DFT results

Q: What does HSEsol give for BaCu2O4 (Imma)?
A: The unit-cell volume is 425.6 Å³, the number of atoms in the cell is 28 and the volume per atom is 15.20 Å³.

Task: estimate the PET-OMat-S (machine-learned potential) result for ordered AlP₀.₂Sb₀.₈ (Imm2).
Answer: unit-cell volume 560.9 Å³, number of atoms in the cell 20 and volume per atom 28.04 Å³

Task: estimate the r2SCAN+U result for Li₁₀MnO₆ (Pnma).
Answer: unit-cell volume 598.4 Å³ and number of atoms in the cell 68

Task: estimate the MS2 result for LaAlPAs (P3m1).
Answer: unit-cell volume 113.1 Å³ and number of formula units Z 1

Q: What does r2SCANh give for spinel ZnSc₂S₄?
A: The unit-cell volume (56 atoms) is 1154 Å³.

Task: estimate the PBEsol+D3(BJ) result for As₂Sb₂SeTe₅ (Pm).
Answer: unit-cell volume 277.1 Å³ and number of formula units Z 1

Task: estimate the r2SCAN result for Li₂IrTeSe₅ (P2₁/c).
Answer: unit-cell volume (36 atoms) 773.6 Å³

Task: estimate the PBEsol result for HgSnCl₆ (R-3).
Answer: unit-cell volume (hexagonal axes, Z = 3) 600.9 Å³ and volume per atom 25.04 Å³